First-principles data

[r²SCAN+rVV10] AgSbTe (space group P-1, triclinic): decomposition energy ΔE_d (compound minus competing phases) = 61 meV atom⁻¹
[HSE06] K4CuZn3F12 (space group Im-3m): maximum magnitude of the atomic-sphere moment μ(Cu) = 0.84 μ_B
[r²SCAN+rVV10] AuSn(0001)/AlGaN2(100) [wurtzite (11-20)] interface: shortest interfacial contact distance = 2.15 Å, interface dipole potential = -0.0574 eV
[r²SCAN+rVV10 shifted to the HSE06 gap] C3H7CdNO6 (space group Pna21, orthorhombic): E_onset (direct absorption, α = 1/μm) = 6.67 eV, theoretical absorption threshold measured from the band-gap energy = 0.03 eV, E_onset (direct absorption, α = 10/μm) = 7.33 eV, direct absorption coefficient at 589 nm = 0.00 per μm, ideal PCE at 0.5 μm absorber thickness (direct transitions only) = 0.0 %